DFT results

- Rh<sub>2</sub>MnCoO<sub>6</sub> [R3]: r2SCAN+U unit-cell volume (hexagonal axes) 307.8 Å³, number of atoms in the cell 30
- TiSi [P2<sub>1</sub>3]: DFT (LDA) cell volume (8 atoms) 117.0 Å³
- HfZr2Ti3N6 [P3m1]: DFT-PBE unit cell volume 129.8 Å³, number of atoms in the cell 12
- orthorhombic CsAgCrF6 [Imma]: PBE+U cell volume V 639.0 Å³, number of formula units Z 4
- VHf<sub>2</sub>S<sub>2</sub>Se<sub>4</sub> [P3m1]: rVV10 unit-cell volume 208.7 Å³, number of atoms in the cell 9
- ZrRb<sub>2</sub>O<sub>3</sub> [C2/m]: DFT (r2SCAN) volume of the conventional unit cell 408.5 Å³, number of formula units Z 4
- AlNiPdTi [F-43m]: M06-SX unit cell volume 220.4 Å³, number of atoms in the cell 16, volume per atom 13.78 Å³
- Ti<sub>3</sub>Se<sub>2</sub>S<sub>4</sub> [C2/m]: r2SCAN+D3(BJ) volume of the unit cell (Z = 2) 361.2 Å³
- NbLuLa<sub>2</sub>O<sub>7</sub> [Ama2]: SevenNet-0 (machine-learned potential) cell volume V (44 atoms) 633.3 Å³, volume per atom 14.39 Å³
- Rb<sub>4</sub>BrClF<sub>2</sub> [Imma]: r2SCAN+rVV10 unit cell volume (32 atoms) 917.1 Å³
- Sn<sub>2</sub>Mg<sub>3</sub>Na<sub>2</sub> [Ibam]: DFT (r2SCAN) cell volume V (28 atoms) 695.8 Å³
- Ga<sub>3</sub>Sn<sub>5</sub> [R-3m]: DFT-PBEsol conventional cell volume (hexagonal axes, Z = 3) 569.2 Å³
- Th<sub>2</sub>CrN<sub>4</sub> [I4/mmm]: DFT (r2SCAN) volume of the conventional unit cell 182.4 Å³, number of formula units Z 2
- MnLiKO<sub>2</sub> [C2/m]: r2SCAN+U unit cell volume 268.2 Å³, number of formula units Z 4
- TiNb<sub>2</sub>Ta<sub>2</sub>C<sub>5</sub> [C2/m]: MACE-MPA-0 (machine-learned potential) volume of the conventional unit cell (Z = 2) 221.6 Å³
- AlAg<sub>8</sub> [C2/m]: EAM (force field) unit cell volume 305.8 Å³, number of atoms in the cell 18
- GeNb<sub>3</sub>P<sub>6</sub>O<sub>24</sub> [R3]: DFT (r2SCAN) volume of the conventional unit cell (hexagonal axes, Z = 3) 1401 Å³, volume per atom 13.74 Å³
- Tl2MoI4Cl2 [P-1]: r2SCAN+U+rVV10 unit cell volume (Z = 1) 302.8 Å³
- SnCdAg<sub>2</sub>S<sub>2</sub>Se<sub>2</sub> [Fmm2]: hybrid DFT (HSE06) unit cell volume 846.4 Å³, number of atoms in the cell 32, volume per atom 26.45 Å³
- ScInN2 [P4/mmm]: DFT-PBEsol unit cell volume (4 atoms) 48.24 Å³, volume per atom 12.06 Å³
- In<sub>3</sub>Ga<sub>4</sub>Sb<sub>7</sub> [R3m]: DFT-PBEsol unit cell volume (hexagonal axes) 1310 Å³, number of atoms in the cell 42
- Ag2CuAl2 [C2/m]: DFT (r2SCAN) volume of the conventional unit cell 151.7 Å³, number of formula units Z 2
- TaAs [P6<sub>3</sub>mc]: PET-MAD-S 1.6 (machine-learned potential) volume of the conventional unit cell 74.71 Å³, number of formula units Z 2, volume per atom 18.68 Å³
- SnInTi<sub>6</sub> [P-6m2]: HISS volume of the conventional unit cell 140.3 Å³, number of formula units Z 1, volume per atom 17.54 Å³